{"formula": "monoclinic GeKMg3P4Rb", "sg": "#3", "xc": "DFT-r2SCAN", "conduction-band effective mass [m_0]": 0.44}
{"formula": "orthorhombic Ba2KSe5U", "sg": "#71", "xc": "r2SCAN+rVV10", "average Bader charge of K [e]": 0.88, "average Bader charge of Ba [e]": 1.46, "average Bader charge of U [e]": 1.98, "average Bader charge of Se [e]": -1.16}
{"formula": "cubic O7TiV2", "sg": "#205", "xc": "r2SCAN+U", "net magnetic moment μ [Bohr magnetons per atom]": 0.00}
{"formula": "monoclinic PdSe2 (palladium diselenide)", "sg": "#14", "case": "vacant Se site, optimal growth conditions for forming the defect", "xc": "r2SCAN+rVV10 with HSE06 band edges", "energy of defect formation with the Fermi level at the gap centre [eV]": 1.94}
{"formula": "orthorhombic PPt2", "sg": "#36", "xc": "DFT-r2SCAN", "volume-normalized absorption cross section of a small nanosphere in water (400–700 nm) [μm²/μm³]": 13, "volume-normalized absorption cross section of a small nanosphere in water (700–1350 nm) [μm²/μm³]": 3.7}
{"formula": "double perovskite La2MnO6Ti", "xc": "r2SCAN+U", "Pugh ratio (K/G)": 2.21, "longitudinal sound velocity vL [km/s]": 6.42, "transverse speed of sound [km/s]": 3.41, "Debye velocity [km/s]": 3.81, "θD [K]": 485, "minimum lattice thermal conductivity κ_min [W/(m·K)]": 1.3}
{"formula": "monoclinic FeGaO6Sb", "sg": "#15", "xc": "DFT-HSE06", "calculated lowest direct bandgap [eV]": 1.81, "calculated band gap with SOC [eV]": 1.62}
{"formula": "SbGa3Se4Te2", "sg": "Cm", "xc": "DFT-PBEsol", "remark": "doubtful", "direction-averaged hole mass mh (harmonic mean) [m_0]": 0.555}
{"formula": "monoclinic Ca2NiO6Pt", "sg": "#14", "case": "at T = 300 K", "xc": "r2SCAN+U", "frequency at 50% cumulative lattice thermal conductivity for 100 nm grains [cm⁻¹]": 75, "frequency at 90% cumulative lattice thermal conductivity for 100 nm grains [cm⁻¹]": 209}
{"formula": "Sr2ScPt4Ge3", "sg": "P-4m2", "xc": "DFT-r2SCAN", "interband contribution to ε2 at 3 eV": 12, "interband contribution to ε2 at 5 eV": 6.7}
{"formula": "orthorhombic CsNpO6Ta", "sg": "#74", "xc": "DFT-r2SCAN", "absolute value of the spin moment μS at the Np site (SOC included) [Bohr magnetons]": 0.94}
{"formula": "orthorhombic Br3Cl4Pb2Rb3", "sg": "#44", "xc": "r2SCAN+rVV10", "cell volume per atom [Å3/atom]": 37.1}
{"formula": "orthorhombic AlGa6PSb6", "sg": "#44", "xc": "DFT-r2SCAN", "direction-averaged hole mass mh (harmonic mean) [m_0]": 0.195}
{"formula": "tetragonal Co4Fe", "sg": "#87", "case": "In as a dilute alloying solute", "xc": "DFT-r2SCAN", "E_sol(In) [eV]": 1.03, "enthalpy of dissolution per In atom at saturation [eV]": 1.03, "In solute misfit volume ΔV [Å³]": 8.5}
{"formula": "RuNbO4", "sg": "I41md", "xc": "DFT-r2SCAN", "G [GPa]": 100, "Young's modulus E [GPa]": 265}
{"formula": "tetragonal CeNiP2", "sg": "#119", "xc": "DFT-r2SCAN", "ωp [eV]": 2.14, "r.m.s. Fermi speed [×10⁵ m/s]": 2.46, "ρλ [×10⁻¹⁶ Ω m²]": 27.8, "minimum unscreened plasma frequency [eV]": 1.98, "largest principal plasma frequency [eV]": 2.21, "ρ × λ (best axis) [×10⁻¹⁶ Ω m²]": 25.9}
{"formula": "Co2AlSi2(01-11) [P-3m1]/Pb2ZrTiO6(110) [I4mm] [perovskite (100)] contact", "xc": "r2SCAN+rVV10 with HSE06 band edges", "remark": "this method failed a lab check: a barrier's change between two metals on one substrate", "hole injection barrier [eV]": 2.94}
{"formula": "tetragonal CaF4Pd", "sg": "#140", "case": "positive charge carriers (holes)", "xc": "r2SCAN + spin-orbit coupling", "remark": "The undoped crystal's own electrons and holes change the coefficient by 10 μV/K or more up to 10¹⁹ per cm³ at 900 K, and the second set's often at heavier doping and lower temperature too. Those values, of which some even have their sign reversed, hang on the gap, and on giving electrons and holes the same relaxation time. r2SCAN usually makes a gap too narrow. HSE06 gives these bands a gap of 3.42 eV; The holes are so heavy that they may hop rather than move in bands, which the calculation assumes", "thermoelectric power at room temperature and a carrier density of 1e+18 cm⁻³ [μV K⁻¹]": 811, "thermoelectric power at room temperature and a carrier density of 1e+19 cm⁻³ [μV K⁻¹]": 612, "thermoelectric power at room temperature and a carrier density of 1e+20 cm⁻³ [μV K⁻¹]": 414, "thermoelectric power at room temperature and a carrier density of 1e+21 cm⁻³ [μV K⁻¹]": 219}
{"formula": "interface between LaSe and InGaP2(001)", "xc": "DFT-r2SCAN", "interfacial energy [J/m²]": 0.21}
{"formula": "K3Sr(BO3)2", "sg": "P-3m1", "xc": "DFT-r2SCAN", "net magnetic moment μ [Bohr magnetons per atom]": 0.08}
{"formula": "orthorhombic O4TiV", "sg": "#20", "case": "(110)-oriented surface, 4.6-Å-thick slab", "xc": "HSEsol", "remark": "doubtful: it includes the strain energy of another functional's geometry", "surface energy σ [J/m²]": 0.65}
{"formula": "tetragonal GaIrMg", "sg": "#107", "case": "ε_biax = +1% in the (001) plane", "xc": "DFT-r2SCAN", "a-axis lattice constant [Å]": 3.195, "c-axis lattice parameter [Å]": 8.960, "crystal density [g cm⁻³]": 10.39, "mean NN distance [Å]": 2.646, "d_min(Ga–first shell) [Å]": 2.597, "out-of-plane strain ε⊥ for the (001) orientation [%]": -1.244}
{"formula": "monoclinic CaNa2PaS4", "sg": "#10", "xc": "DFT-r2SCAN", "hull distance [meV per atom]": 13, "cohesive energy (E_coh) [eV per atom]": 4.73, "crystal density [g cm⁻³]": 3.92, "formation enthalpy with spin-orbit coupling [eV per atom]": -1.920}
{"formula": "WFe3", "sg": "Fm-3m", "xc": "DFT-r2SCAN", "net magnetic moment μ [Bohr magnetons per atom]": 1.62}